Simulation summary

Al2MgS6Te (C2/c) by r2SCAN meta-GGA → Bader volume averaged over Mg sites 5.8 Å³, Bader volume averaged over Al sites 5.3 Å³, Bader volume averaged over Te sites 21.2 Å³, Bader volume averaged over S sites 29.8 Å³
CaZn5Al2 (Immm) by r2SCAN meta-GGA → Bader volume averaged over Ca sites 14.8 Å³, Bader volume averaged over Zn sites 19.7 Å³, Bader volume averaged over Al sites 14.3 Å³
ZrW2Mn9 (R-3m) by r2SCAN meta-GGA → Bader volume averaged over Zr sites 14.6 Å³, Bader volume averaged over W sites 18.3 Å³, Bader volume averaged over Mn sites 12.9 Å³
Rb2S3V (Cmcm) by r2SCAN+rVV10 → Bader volume averaged over Rb sites 27.7 Å³, Bader volume averaged over V sites 9.8 Å³, Bader volume averaged over S sites 32.7 Å³
CuPtRbSe3 (P21/m) by r2SCAN+rVV10 → Bader volume averaged over Rb sites 27.3 Å³, Bader volume averaged over Cu sites 13.3 Å³, Bader volume averaged over Pt sites 17.9 Å³, Bader volume averaged over Se sites 28.8 Å³
La2NS (R-3m) by r2SCAN meta-GGA → Bader volume averaged over La sites 21.4 Å³, Bader volume averaged over N sites 17.6 Å³, Bader volume averaged over S sites 27.1 Å³
Au3Ca2Ge4Pt (P-4m2) by r2SCAN meta-GGA → Bader volume averaged over Ca sites 14.4 Å³, Bader volume averaged over Pt sites 24.0 Å³, Bader volume averaged over Au sites 25.4 Å³, Bader volume averaged over Ge sites 18.2 Å³
β-NbPd3 (Pmmn) by r2SCAN meta-GGA → Bader volume averaged over Nb sites 12.9 Å³, Bader volume averaged over Pd sites 16.1 Å³
Ge6Ir4Y (I-42m) by r2SCAN meta-GGA → Bader volume averaged over Y sites 15.0 Å³, Bader volume averaged over Ir sites 20.6 Å³, Bader volume averaged over Ge sites 16.3 Å³
Co2Mg2Sc7 (Imm2) by r2SCAN meta-GGA → Bader volume averaged over Sc sites 16.9 Å³, Bader volume averaged over Mg sites 29.9 Å³, Bader volume averaged over Co sites 31.6 Å³
Ba2Pd4GaGe3 (P-4m2) by r2SCAN meta-GGA → Bader volume averaged over Ba sites 24.5 Å³, Bader volume averaged over Pd sites 21.7 Å³, Bader volume averaged over Ga sites 17.0 Å³, Bader volume averaged over Ge sites 19.4 Å³
Ba2In2O5 (C2/c) by r2SCAN meta-GGA → Bader volume averaged over Ba sites 23.6 Å³, Bader volume averaged over In sites 13.6 Å³, Bader volume averaged over O sites 14.9 Å³